At the GFN1-xTB (tight binding) level, Ga$_2$In$_3$SbN$_6$ (P3m1) shows a cell volume of 185.2 Å³ and a number of atoms in the cell of 12.
At the r2SCAN level, MoCa$_3$O$_6$ (P2$_1$/c) shows a cell volume of 255.2 Å³ and a number of atoms in the cell of 20.